Simulation summary

RhPt₇Cu₄ (No. 164)
functional: r2SCAN
density of states at the Fermi level with spin-orbit coupling: 0.87 per eV per atom
E_coh (SOC): 4.85 eV atom⁻¹

WPd₂Cu (No. 160)
functional: r2SCAN
per-atom electron population of the occupied W(5d) states: 4.9
band center ε_5d − EF of occupied W states: -2.99 eV
per-atom electron population of the occupied Pd(4d) states: 9.3
band center ε_4d − EF of occupied Pd states: -3.38 eV
per-atom electron population of the occupied Cu(3d) states: 9.8
band center ε_3d − EF of occupied Cu states: -2.34 eV

(010) BaIn₂(P₂O₇)₂ surface (No. 15), terminated by half a plane of O, with half a plane of Ba, 2 P, half a plane of O and 2 O beneath, from the bulk band edges
functional: HSE06
conduction band minimum below the vacuum level: 1.63 eV

sulfurous oxychloride (No. 14)
functional: HSE06
theoretical VBM–CBM gap: 4.85 eV